First-principles data

Sc6PdSb2 in P-62m | r2SCAN | principal EFG component Vzz at the Pd site 11.9 ×10²¹ V/m² | η of the EFG at Pd 0.00 | size of the Pd NMR quadrupolar coupling CQ 189 MHz | highest zero-field quadrupole resonance frequency of the Pd nuclei 56.8 MHz | principal EFG component Vzz at the Sb site -1.05 ×10²¹ V/m² | η of the EFG at Sb 0.00
Ag2GeS3 in P2_1/c | r2SCAN | heat of formation -0.29 eV per atom [measured: Ag2GeS3 (Cmc21): formation enthalpy = -198 kJ/mol (298 K, EMF)]
rhombohedral AgScO2(0001)/zinc-blende BN(110) | r²SCAN+rVV10 | work of interfacial separation 1.08 J m⁻² | shortest distance across the interface 2.09 Å | interfacial dipole energy -0.794 eV
amorphous Al68Ti19Ba13 oxide | r²SCAN+rVV10 (remark: a learned potential made the glass) | mass density (ρ) 3.666 g cm⁻³ | Young's modulus E 107.670 GPa | average cation coordination number 5.082 | average bond length d_avg 2.040 Å | formation energy E_f -3.268 eV per atom
melt-quenched amorphous Si–Al–Sr–O (16.2 at.% Si, 13.1 at.% Al, 9.3 at.% Sr and 61.4 at.% O) | r²SCAN+rVV10 (remark: a learned potential made the glass; this method failed its lab check; its conductivities tend to be low) | thermal conductivity (Allen-Feldman, 300 K) 0.752 W/(m·K) | thermal diffusivity at 300 K 0.390 mm²/s
YNiF5 in C2/c | r²SCAN+U | max. atomic-sphere spin moment ms 1.75 μ_B | average spin splitting in the highest 1 eV of occupied states 0.013 eV | avg. spin splitting (CBM to CBM + 1 eV) 0.003 eV | min E(other magnetic orders) − min E(altermagnetic orders) 0.0 meV per magnetic atom
ScSb3Te6 in P2_1/m | r²SCAN+rVV10 | calculated density 6.02 g cm⁻³ | decomposition energy ΔEd (compound minus competing phases) 0 meV atom⁻¹ | energy of cohesion 3.22 eV per atom
KCu4Sb2 in R-3m | r2SCAN | DOS at EF 0.24 per eV per atom